First-principles data

DFT-r2SCAN run on trigonal intermetallic Mo3Fe8Ru in P3m1 finished: log moment slope with log volume = 1.09, hydrostatic bulk modulus = 191 GPa
DFT-r2SCAN run on trigonal SrLaIrO6 (strontium lanthanum iridium oxide) in P-31c finished: log moment slope with log volume = 0.02, hydrostatic bulk modulus = 55.5 GPa